Calculated properties

compound	space group	functional	cell volume V [Å³]	number of formula units Z
PtNi₃Al₄	Pm	AM05	100.8	1